KCuZrSe₃ (space group Cmcm, #63) by HSE06 => magnetic moment 0.00 μB per formula unit
Sr2YNbO6 (space group P21/c) by r2SCAN => total spin moment per formula unit 0.00 μB
CsRb₂Mn₂F₉ (space group P6₃/mmc, #194) by r2SCAN (remark: another spin order may be lower) => total magnetic moment per formula unit 7.99 μB
Y₄PtGa₁₂ (space group Im3̄m, #229) by PBE => net moment 0.00 μB per formula unit
La4Pd3Sn4 (space group R3) by r2SCAN => total magnetic moment 0.00 μB per formula unit
Fe₃Pd₄Cu (space group P4/mmm, #123) by r2SCAN => net magnetic moment 11.02 μB per formula unit
NiPt₂Cu₄ (space group R3m, #160) by LDA (remark: another spin order may be lower) => total magnetic moment per formula unit 0.65 μB
Li₂ZnZrO₄ (space group I4̄m2, #119) by r2SCAN => net moment 0.00 μB per formula unit
EuCuSi (space group Pnma) by r2SCAN => magnetic moment per formula unit 0.00 μB
FeSiO3 (space group C2/c) by r2SCAN+U => magnetic moment 0.00 μB per formula unit
Hf₂TaSi₂ (space group P4/mbm, #127) by r2SCAN => total spin moment 0.00 μB per formula unit
RbK2Bi (space group Fm-3m) by r2SCAN+rVV10 => net magnetic moment 0.00 μB/formula unit
Pd₃TiO₅ (space group Cmmm, #65) by HSE06 => total magnetic moment 0.00 μB/formula unit
MnGaB₃O₇ (space group Cmme, #67) by PBE+U => net moment per formula unit 0.00 μB
NdPd2Si2 (space group I4/mmm) by PBEsol (remark: another spin order may be lower) => total spin moment 3.36 μB/formula unit
Ba2YFeO6 (space group Fm-3m) by r2SCAN+U => magnetic moment per formula unit 0.00 μB
Co₂Mn₃O₈ (space group P6₃mc, #186) by HSE06 (remark: not the ground state; doubtful: the cells may be in different spin or electronic states, so their differences needn't come from the stated change) => total magnetic moment 11.00 μB/formula unit
B2 TiCo (space group Pm-3m) by MVS => magnetic moment 0.91 μB per formula unit
Li₅EuS₄ (space group R3̄m, #166) by r2SCAN (remark: the magnetic order is undecided) => total spin moment 6.0 μB/formula unit
H4CoO2Br2 (space group C2/m) by PBEsol+SOC (remark: other calculations of this phase find no net moment) => total magnetic moment 3.00 μB per formula unit
NbCr₂Se₆ (space group C2/m, #12) by HISS => total spin moment 5.39 μB/formula unit
RbAgPO4 (space group P2/c) by r2SCAN => total magnetic moment per formula unit 0.00 μB
AgGaP2S6 (space group P-31c) by HSE06+D3 => total spin moment 0.00 μB/formula unit
3C-AlN by r2SCAN => total magnetic moment per formula unit 0.00 μB